1. MoBO₃ (R3̄c, No. 167): DFT-r2SCAN unit cell volume (hexagonal axes) 300.6 Å³, number of atoms in the cell 30
2. tetragonal CaCoNiSi<sub>2</sub> (P4<sub>2</sub>/mmc, No. 131): DFT-r2SCAN volume of the unit cell 149.0 Å³, number of formula units Z 2, volume per atom 14.90 Å³
3. rhombohedral HfVO<sub>4</sub> (R-3m, No. 166): SevenNet-0 (machine-learned potential) volume of the conventional unit cell (hexagonal axes, 18 atoms) 180.5 Å³
4. monoclinic LaCu<sub>3</sub>O<sub>2</sub>(CO<sub>3</sub>) (P2<sub>1</sub>/c, No. 14): r2SCAN+rVV10 volume of the conventional unit cell (40 atoms) 494.0 Å³
5. Ba3CaLa2Nb2O12 (Pm): DFT-PBEsol cell volume 307.4 Å³, number of formula units Z 1
6. cubic Mn<sub>4</sub>N (Pm-3m, No. 221): DFT (LDA) unit cell volume 48.28 Å³, number of formula units Z 1
7. hexagonal Hf<sub>3</sub>PbB<sub>5</sub> (P-6m2, No. 187): DFT-r2SCAN unit-cell volume (Z = 2) 227.2 Å³
8. Mn6Zn2BN (P4/mmm): DFT-PBE volume of the unit cell 117.4 Å³, number of atoms in the cell 10, volume per atom 11.74 Å³
9. tetragonal CuFeS<sub>2</sub> (P-4m2, No. 115): MS0 (remark: doubtful) volume of the conventional unit cell 66.63 Å³, number of formula units Z 1
10. tetragonal HfTiWSn (P4mm, No. 99): DFT-HSE06 unit cell volume 73.88 Å³, number of formula units Z 1
11. rock-salt LiCl (Fm-3m, No. 225): PBE+D4 unit cell volume 132.9 Å³, number of atoms in the cell 8
12. orthorhombic AuGe<sub>2</sub>SbTe<sub>4</sub> (Cmmm, No. 65): r2SCAN+rVV10 cell volume V (Z = 2) 425.3 Å³
13. cubic MnAs<sub>3</sub> (Im-3, No. 204): DFT-r2SCAN unit cell volume 664.6 Å³, number of atoms in the cell 32
14. ReVS₄ (P6̄m2, No. 187): PBE+D3(BJ) conventional cell volume (Z = 1) 97.04 Å³
15. orthorhombic Ca<sub>2</sub>PtAu (Amm2, No. 38): DFT-PBEsol cell volume 186.3 Å³, number of atoms in the cell 8, volume per atom 23.29 Å³
16. Zn3Sn3P4 (P1): r2SCAN+rVV10 unit cell volume 1870 Å³, number of atoms in the cell 80
17. Al (Cmcm): DFT-PBEsol cell volume 69.33 Å³, number of atoms in the cell 4, volume per atom 17.33 Å³
18. monoclinic InB<sub>3</sub>N<sub>2</sub>P<sub>2</sub> (Cm, No. 8): PBE+D3(BJ) unit cell volume (16 atoms) 206.8 Å³
19. tetragonal Sn<sub>2</sub>STe (P4/mmm, No. 123): SevenNet-l3i5 (machine-learned potential) unit cell volume 115.3 Å³, number of formula units Z 1
20. monoclinic Sr<sub>2</sub>MgO<sub>2</sub>I<sub>2</sub> (C2/m, No. 12): DFT-PBEsol cell volume V 338.4 Å³, number of atoms in the cell 14
21. rhombohedral ZrTeHBr (R3m, No. 160): r2SCAN+D3(BJ) cell volume V (hexagonal axes, 12 atoms) 253.0 Å³
22. monoclinic Ca<sub>2</sub>Fe<sub>2</sub>N<sub>3</sub> (C2/m, No. 12): DFT-PBEsol unit cell volume (Z = 2) 167.3 Å³, volume per atom 11.95 Å³
23. Ti6ON2 (P42/mnm): DFT-r2SCAN unit cell volume 220.3 Å³, number of atoms in the cell 18
24. tetragonal MnFe<sub>3</sub>Al<sub>4</sub> (I4/mmm, No. 139): DFT-r2SCAN volume of the unit cell (Z = 2) 205.3 Å³
25. monoclinic K<sub>7</sub>Tl<sub>3</sub>Hg<sub>9</sub>MoS<sub>20</sub> (C2, No. 5): r2SCAN+rVV10 unit cell volume (Z = 2) 2172 Å³
26. rhombohedral Al<sub>3</sub>B<sub>2</sub>P<sub>4</sub>Sb (R3m, No. 160): DFT-PBEsol volume of the conventional unit cell (hexagonal axes) 529.6 Å³, number of formula units Z 3
27. Be3CdO4 (I-42m): PET-OMat-S (machine-learned potential) unit-cell volume 144.2 Å³, number of formula units Z 2
28. cubic BiF<sub>3</sub>: BLYP+D3 unit cell volume 203.1 Å³, number of atoms in the cell 16
29. BaMgSbF (P4/nmm): DFT-r2SCAN conventional cell volume 208.3 Å³, number of formula units Z 2, volume per atom 26.04 Å³
30. Cu2In2SiS6 (Cc): DFT-r2SCAN conventional cell volume 914.3 Å³, number of formula units Z 4, volume per atom 20.78 Å³
31. tetragonal La<sub>2</sub>EuSi<sub>2</sub> (P4/mbm, No. 127): DFT-r2SCAN unit cell volume (10 atoms) 282.0 Å³
32. monoclinic YLuGe<sub>2</sub>O<sub>7</sub> (C2, No. 5): MACE-MPA-0 (machine-learned potential) volume of the conventional unit cell 309.4 Å³, number of formula units Z 2, volume per atom 14.06 Å³